First-principles data

When P2TeO7 [P-1] is calculated with r2SCAN+rVV10, the frequency of the strongest IR mode between 770 and 1250 cm⁻¹ is 954 1/cm, the strongest IR line intensity at 770–1250 cm⁻¹ normalized to the sum over the entire spectrum is 22 %, the maximum IR mode intensity (770–1250 cm⁻¹) is 2407 km/mol per formula unit and the ΣI_IR/V (770–1250 cm⁻¹) is 63.66 km/mol per Å³.